When Sr₄Zn₃Si₅ (P6₃/mmc) is calculated with DFT (r2SCAN), the ρ_calc is 4.04 g cm⁻³, the signed distance to the hull of all other phases (positive above) is 7 meV/atom, the cohesive energy per atom is 3.42 eV/atom and the N(EF) is 0.29 per eV per atom.
When a-SiO₂/largely crystalline HfO₂ with a layer of (Gd,Ge)Ox, Gd:Ge = 50:50 is calculated with DFT (r2SCAN) (remark: a learned potential made the glass), the change in threshold voltage is -0.280 V, the change in thickness on adding the layer is 2.674 Å and the energy difference ΔE per cation relative to the parent oxide crystal is 0.050 eV.
We ran r2SCAN+rVV10 on MgTe₂ (Pnnm) and found that its effective hole mass along the crystallographic c axis is 0.26 m₀, its a-axis hole effective mass is 0.71 m₀ and its hole effective mass along the b axis is 2.5 m₀.
When Ti₂AsF (R3̄m) is calculated with r2SCAN+U, the calculated Eg is 0.85 eV.
When AgAlTe₂(101) (I4̄2d) covered by GeTe(112̄0) (R3m) is calculated with r2SCAN+rVV10 with HSE06 band edges, the band offset VBM(film) − VBM(substrate) is 0.633 eV and the band offset CBM(film) − CBM(substrate) is -0.624 eV.
We ran DFT (PBEsol) on PtPdAgGa (P4mm) and found that its (ρλ)_avg over directions is 11.45 10⁻¹⁶ Ω m², its ρ0λ within the basal plane is 13.00 10⁻¹⁶ Ω m², its c-axis resistivity–mean free path product is 9.253 10⁻¹⁶ Ω m², its Poisson's ratio (Voigt–Reuss–Hill average) is 0.356, its longitudinal sound velocity vl (polycrystalline) is 4.316 km/s and its transverse wave speed cT in a polycrystalline solid is 2.042 km/s.
When TiIrIn (C2/m) is calculated with DFT (r2SCAN), the ΔEf is -0.58 eV/atom.
When ordered Cs₀.₅Rb₂Na₀.₅Bi (P6̄m2) is calculated with r2SCAN+rVV10, the size of the Na NMR quadrupolar coupling CQ is 2.97 MHz and the highest NQR transition frequency for Na is 1.49 MHz.
We ran DFT (r2SCAN) on IrAsP (P21/c) and found that its electron-phonon contribution to the band gap temperature coefficient at 300 K (fixed lattice) is -0.37 meV/K, its zero-point vibrational correction to the bandgap without lattice expansion is -73 meV and its fixed-lattice el-ph ΔEg(300 K) including ZPR is -144 meV.
When BeIBr (Ima2) is calculated with r2SCAN+rVV10 shifted to the HSE06 gap, the E_onset (direct absorption, α = 1/μm) is 5.71 eV, the calculated energy difference ΔE (absorption onset minus band gap) is 0.21 eV, the E_onset (direct absorption, α = 10/μm) is 6.11 eV, the α_direct at λ = 589 nm is 0.00 per μm and the ideal solar cell efficiency for a 0.5 μm thick absorber with direct absorption only is 0.0 %.
When ScHf₂Zr₈ (P1̄) is calculated with DFT (r2SCAN), the 3d-projected electron count per Sc site in the occupied bands is 1.7, the EF-referenced center of mass of the occupied Sc 3d partial DOS is -1.18 eV, the 5d-projected electron count per Hf site in the occupied bands is 3.1, the EF-referenced center of mass of the occupied Hf 5d partial DOS is -1.36 eV, the 4d-projected electron count per Zr site in the occupied bands is 3.1 and the EF-referenced center of mass of the occupied Zr 4d partial DOS is -1.37 eV.
We ran r2SCANh on K₂TiTe₃ (Cmc2₁) and found that its calculated minimum direct energy gap is 1.30 eV, its calculated band gap with SOC is 1.24 eV, its ρ_calc is 3.74 g cm⁻³ and its signed distance to the hull of all other phases (positive above) is 20 meV/atom.